Simulation summary

According to r²SCAN, AuPdGe2 (space group P-3m1, no. 164) has a ρλ product along the least favorable axis of 13.6 ×10⁻¹⁶ Ω m².

At the r²SCAN level, Pt3CaO6 (space group Cmmm, no. 65) (300 K) shows a lattice thermal conductivity κL of an individual 100 nm crystallite along the a axis of 17 W/(m·K), a κL ∥ b (within one 100 nm grain) of 13 W/(m·K) and a lattice thermal conductivity along the c axis within a single 100 nm grain of 24 W/(m·K).

According to r2SCAN+rVV10 with HSE06 band edges, a PuBr3-type DyCl3(010)/tetragonal Bi2O2Se(103) heterostructure (remark: 4f levels left out) has a ΔEv (DyCl3 relative to Bi2O2Se) of -2.99 eV and a ΔEc (DyCl3 relative to Bi2O2Se) of 0.851 eV.

At the BEEF-vdW level, a neutral Fe vacancy in FeCo3 (space group R-3m) (36-atom cell) (remark: doubtful) shows a net spin magnetic moment per cell of 64.59 μB.

According to r²SCAN, the (100) surface of SrMo6Se4S4 (space group P1) (ending in half a plane of Sr over Se and, on the other side, ending in half a plane of Sr over S) has a mean specific surface energy of 0.54 J/m^2 and a mean surface stress (fxx + fyy)/2 (tension positive) of -0.6 N/m.

According to HSE, Na as an interstitial at the interface of SiO2 on Si(110), graded model (1.59×10¹⁴ per cm²) (remark: includes band bending; an idealized interface; this method failed its lab check) has a ΔV_dopant (electron energy, SiO2 − Si) of -1.80 eV.

According to MS0, Sr4TiGeO8 (space group Cmmm) has a computed direct band gap of 3.576 eV.

At the r2SCAN+rVV10 level, Fm-3m Pt(100) on P4/nmm PrSF(001), fit 2 (remark: this method failed a lab check: work of separation) shows a work of separation (WoS) of 2.14 J/m^2.

At the r²SCAN level, LaBa3O4 (space group Pmn21, no. 31) (remark: has imaginary modes; may be too low, without LO-TO splitting) shows a largest phonon frequency in the Brillouin zone of 455 cm^-1.

At the r2SCAN+rVV10 level, K3Sc2CrSe6 (space group C2/m) shows a width of the fully spin-polarized energy window below the VBM of 0.04 eV and a CBM offset between the two spin channels of 0.23 eV.

According to r2SCAN with HSE06 band edges, N on O's site in Pb4O(BO3)(PO4) (space group P21/c) (site 4e at 0.21 0.72 0.16) (remark: further charges may be stable) has a number of unpaired spins in charge state +3 of 2, a number of unpaired spins in charge state +1 of 0.00, a number of unpaired spins in charge state 0 of 1 and a number of unpaired spins in charge state -1 of 0.00.

According to r2SCAN+U+rVV10, Co2AgF12 (space group P-1, no. 2) has an average volume per atom of 12 Å³/atom.

At the r2SCAN with HSE06 band edges level, Mg on Sc's site in ScAlCO (space group P63mc) (in the growth that favours it most) shows a defect formation energy ΔHD,q (q = 0, EF = EV) of 1.87 eV and a defect formation energy ΔHD,q (q = -1, EF = EV) of 1.93 eV.

At the r²SCAN level, InPd2Y2 (space group Immm, no. 71) shows a real permittivity ε′ at 633 nm of -5.6 and an Im(ε) at 633 nm of 13.

According to WC, an Au5Pd4Sc(001) slab (space group P-1, no. 2) (film thickness 6.1 Å) has a DOS within ~0.2 eV of EF of 0.332 states/eV per atom.

According to r2SCAN+U, 6H-perovskite Ru2FeBa3O9 (600 K) (remark: metallic, and in good metals electrons carry most of the heat; the lattice part leaves out scattering by electrons, so may be too high) has a phonon thermal conductivity (κph) of 2.0 W/(m·K), an isotopically pure lattice thermal conductivity of 2.0 W/(m·K), a phonon thermal conductivity κph in grains of size 100 nm of 1.7 W/(m·K), a lattice thermal diffusivity αL of 0.68 mm²/s, a volumetric heat capacity at constant volume of 2.92 MJ/(m³ K) and a heat-capacity-weighted anharmonic phonon linewidth as a percentage of frequency of 4.7.

At the r2SCAN shifted to the HSE06 gap level, ordered CdSn0.5Ge0.5P2 (space group I-4, no. 82) shows a n⊥c (λ = 589 nm) of 3.76 and a refractive index for 589 nm light polarised parallel to the c-axis of 3.80.

According to HSE, F_O–La_Zr in monoclinic zirconium dioxide (space group P21/c, no. 14) (remark: the host may rearrange around F_O–La_Zr(+2); the host may rearrange around La_Zr(+2)) has an Eb (Fermi level at the host's own trapped hole's level, energy released on pairing) of 0.10 eV.

According to DD-RSH-CAM, N_O in Nb2Ba4TeO12 (space group R3m, no. 160) (crystallographic site 9b, atomic coordinates (0.17, 0.83, 0.33)) (remark: further charges may be stable) has a trap level Et − Ev (0/-) of 2.54 eV and a trap depth Ec − Et (0/-) of 3.12 eV.

At the r2SCAN+U level, a NiAg2SrF6(010) slab (space group P21/c, no. 14) (outermost layer F, subsurface F and AgF) shows a sphere-integrated magnetisation of the outermost nickel atoms of 1.71 μB.

According to GGA-PBEsol, Ni3IrRu5 (space group P31m, no. 157) (remark: without LO-TO splitting) has a highest phonon wavenumber at q = 0 (without LO–TO splitting) of 263 cm^-1.

According to r2SCAN+rVV10, La4PNTe2 (space group P2/m, no. 10) has a ρλ product along the least favorable axis of 71.2 ×10⁻¹⁶ Ω m².

According to r2SCAN+rVV10, Si15.8Al12.5B8.5O63.2 glass (remark: a learned potential made the glass) has a mass density ρm of 2.402 g/cm3, an elastic modulus (E) of 73.290 GPa, a mean coordination of the cations of 3.866, a bond length averaged over all bonds of 1.632 Å and a formation energy per atom (E_form) of -2.921 eV atom⁻¹.

According to r²SCAN, PtPd2In (space group P4/mmm) has a DOS within ~0.2 eV of EF of 0.752 states/eV per atom, an average Fermi velocity of 3.932 10⁵ m/s, a G_VRH of 53.01 GPa, an isotropic Young's modulus in the Voigt–Reuss–Hill (VRH) scheme of 144.8 GPa, a C11 of 223.2 GPa and a C12 of 157.7 GPa.